Calculated properties

At the r²SCAN level, CaTa2O4 (Cmm2) (temperature: 300) shows a lattice thermal conductivity along c at 300 K by the Boltzmann equation in r2SCAN of 45.54 W/(m K). According to r²SCAN, B3 ZnO (temperature: 300, grain: 20) has a lattice thermal conductivity along c at 300 K by the Boltzmann equation in r2SCAN of 52.98 W/(m K). In experiments on ZnO (P63mc), the thermal conductivity is 54 W/(m K) (single crystal, along c, 300 K). At the r²SCAN level, MgSi₁₀C₁₀ (R3m) (temperature: 300) shows a lattice thermal conductivity along c at 300 K by the Boltzmann equation in r2SCAN of 44.13 W/(m K). According to r²SCAN, ordered Mg₀.₅Zn₀.₅S (Pna2₁) (temperature: 300) has a lattice thermal conductivity along c at 300 K by the Boltzmann equation in r2SCAN of 13.39 W/(m K). According to r²SCAN, LiGaTeS (Pna2₁) (temperature: 300) has a lattice thermal conductivity along c at 300 K by the Boltzmann equation in r2SCAN of 6.31 W/(m K).